Na3Cr3TiO8 (No. 166) | r2SCAN+U | largest local spin moment inside an integration sphere: 2.45 μB
Sr6MnO8 (Fm-3m) | r2SCAN+U | largest local spin moment inside an integration sphere: 2.86 μB
KTl2UBr8 (No. 10) | r2SCAN+rVV10 | largest local spin moment inside an integration sphere: 1.22 μB
Cu9Ti2O6(B2O5)2(BO3)2 (No. 2) | r2SCAN+U | largest local spin moment inside an integration sphere: 0.72 μB
ZnNi4O8 (R-3m) | r2SCAN+U | largest local spin moment inside an integration sphere: 1.68 μB
Na3CrH7 (No. 8) | r2SCAN meta-GGA | largest local spin moment inside an integration sphere: 1.46 μB
YCoGe (No. 62) | r2SCAN meta-GGA | largest local spin moment inside an integration sphere: 1.35 μB | energy change from the most favourable altermagnetic order to the most favourable competing order: -4.3 meV per magnetic atom
NaCe2Se4 (No. 122) | r2SCAN meta-GGA | largest local spin moment inside an integration sphere: 0.74 μB | energy change from the most favourable altermagnetic order to the most favourable competing order: -16 meV per magnetic atom
SrFe3Ge2 (No. 194) | r2SCAN meta-GGA | largest local spin moment inside an integration sphere: 2.85 μB | average spin splitting in the highest 1 eV of occupied states: 0.011 eV | mean spin-splitting energy over the first 1 eV of the unoccupied bands: 0.042 eV | largest transport spin polarization: 0.0 % | energy change from the most favourable altermagnetic order to the most favourable competing order: 0.5 meV per magnetic atom
Fe2CoAlC (No. 123) | r2SCAN meta-GGA | largest local spin moment inside an integration sphere: 1.98 μB
ScTiGa2 (No. 123) | r2SCAN meta-GGA | largest local spin moment inside an integration sphere: 0.34 μB
UHICl (R3m) | r2SCAN+rVV10 | largest local spin moment inside an integration sphere: 2.33 μB
Zn2NiAsO6 (No. 15) | r2SCAN+U | largest local spin moment inside an integration sphere: 1.01 μB
VO2 (No. 2) | r2SCAN+U | largest local spin moment inside an integration sphere: 1.42 μB
Cu2VO3(AsO4) (No. 8) | r2SCAN+U | largest local spin moment inside an integration sphere: 0.73 μB | energy change from the most favourable altermagnetic order to the most favourable competing order: -0.8 meV per magnetic atom
Na4MnSn3S8 (No. 166) | r2SCAN meta-GGA | largest local spin moment inside an integration sphere: 4.37 μB
Ba2V5O9 (P4/mmm) | r2SCAN+U | largest local spin moment inside an integration sphere: 1.40 μB
Fe2Pd5Al (No. 55) | r2SCAN meta-GGA | largest local spin moment inside an integration sphere: 3.45 μB | energy change from the most favourable altermagnetic order to the most favourable competing order: -60 meV per magnetic atom
Rb2AgCaF6 (No. 123) | r2SCAN meta-GGA | largest local spin moment inside an integration sphere: 0.54 μB
NpTe3 (No. 63) | r2SCAN+rVV10 | largest local spin moment inside an integration sphere: 3.81 μB
Li2Ag3OsO6 (No. 12) | r2SCAN meta-GGA | largest local spin moment inside an integration sphere: 0.34 μB
Cs2TcIBr5 (No. 107) | r2SCAN+rVV10 | largest local spin moment inside an integration sphere: 2.22 μB
SrFe5As3 (No. 63) | r2SCAN meta-GGA | largest local spin moment inside an integration sphere: 2.88 μB | energy change from the most favourable altermagnetic order to the most favourable competing order: -27 meV per magnetic atom
CsZnZrTe3 (No. 11) | r2SCAN+rVV10 | largest local spin moment inside an integration sphere: 0.58 μB